| Compound | Symmetry | Case | Theory | Result | experiment |
|---|---|---|---|---|---|
| Sr2NiPdIn4 | Amm2 | - | DFT-r2SCAN | bulk modulus 52 GPa | - |
| Mo1 Nb1 | Pm-3m | Hf_{Nb}, 25% Hf doping | DFT-r2SCAN | density of states within about 0.4 eV of the Fermi level 0.963 states/eV per atom | - |
| Mo2 P3 | P-6m2 | +1.5% equibiaxial strain in (0001) | DFT-r2SCAN | lowest optical phonon at the zone centre (negative if imaginary) 143.7 cm⁻¹ | - |
| Bi1 F9 K3 Na2 | P-3m1 | - | DFT-r2SCAN | electrons per atom (filled shells, K 3p) 6.0; band centre from the valence band top (filled shells, K 3p) -11.04 eV; electrons per atom (filled shells, Bi 6s) 1.5; band centre from the valence band top (filled shells, Bi 6s) -8.19 eV; electrons per atom (filled shells, Bi 6p) 0.9; band centre from the valence band top (filled shells, Bi 6p) -5.04 eV | - |
| AlB2-type VB2 | P6/mmm | - | DFT-r2SCAN | shear modulus 256.3 GPa; Young's modulus 597 GPa | Young's modulus = 510 GPa |
| In1 N2 Sn1 Zr4 | P-6m2 | - | DFT-r2SCAN | elastic constant (C11) 241 GPa; elastic constant (C12) 77.3 GPa; elastic constant (C13) 107 GPa; elastic constant (C33) 245 GPa; elastic constant (C44) 92.4 GPa | - |
| RbKBi2O6 | Fm-3m | (210) surface | DFT-r2SCAN | surface energy 0.9 J/m2 | - |
| Ag3 La2 Pt1 | Pmm2 | - | DFT-HSE06 | volume 25 Å³/atom | - |
| Ti2Ni2SnSb | I-42d | - | DFT-r2SCAN | absorption of a small sphere in water (400 to 700 nm) 9.5 μm²/μm³; absorption of a small sphere in water (700 to 1350 nm) 1.5 μm²/μm³ | - |
| strontium hydride iodide | - | S_{I} in a sheet, 1 in every 8 substituted | r2SCAN+rVV10 | substitution energy 2.0 eV | - |
| Cu1 Mg1 Rb1 Se2 | Cmme | - | r2SCAN+rVV10 | mean electron effective mass 0.42 m_e | - |
| Mg1 Se2 | Pnnm | (0 0 1)-oriented surface, terminated by Mg1 Se2 over Mg1 Se2, from the bulk band edges | DFT-HSE06 | surface electron affinity 3.8 eV | - |